First-principles data

| Compound | Symmetry | Theory | Result |
|---|---|---|---|
| tetragonal Ga2AgRh4Mn | P4/mmm, no. 123 | r²SCAN | volume per atom 14.1 Å^3/atom |
| Ba3InSe4Br | I4/mcm | r2SCAN+rVV10 | barium phonon band centre 78 cm-1; indium phonon band centre 136 cm-1; selenium phonon band centre 118 cm-1; bromine phonon band centre 94 cm-1 |